First-principles data

r2SCAN run on Ba2V4Te3O18 in C2/c finished: E_hull = 0.0 meV/atom, cohesion energy = 5.25 eV atom⁻¹, D_calc = 4.62 g/cm^3, heat of formation with spin-orbit effects included = -2.252 eV atom⁻¹
r2SCAN+U+rVV10 run on Cu2FeBr4 in I-42m finished: E_hull = 90 meV/atom, D_calc = 4.78 g/cm^3
r2SCAN+rVV10 run on ZnAt2 in P4_2/nmc finished: E_hull = 0.0 meV/atom, D_calc = 6.94 g/cm^3, heat of formation with spin-orbit effects included = -0.345 eV atom⁻¹
r2SCAN+U run on kotoite-type cobalt orthoborate finished: E_hull = 8 meV/atom, D_calc = 4.66 g/cm^3
r2SCAN run on NaBiCdO4 in Imma finished: E_hull = 16 meV/atom, cohesion energy = 3.52 eV atom⁻¹, D_calc = 6.41 g/cm^3, heat of formation with spin-orbit effects included = -1.199 eV atom⁻¹
r2SCAN run on Bi2CdHfO6 in R3 finished: E_hull = 44 meV/atom, cohesion energy = 4.90 eV atom⁻¹, D_calc = 9.08 g/cm^3, heat of formation with spin-orbit effects included = -1.899 eV atom⁻¹
r2SCAN+rVV10 run on SrErInBr6 in P-31c (remark: 4f levels left out) finished: E_hull = 39 meV/atom, D_calc = 4.29 g/cm^3
r2SCAN+rVV10 run on Y2SnSe4 in Cmcm finished: E_hull = 38 meV/atom, cohesion energy = 4.94 eV atom⁻¹, D_calc = 5.33 g/cm^3, heat of formation with spin-orbit effects included = -1.660 eV atom⁻¹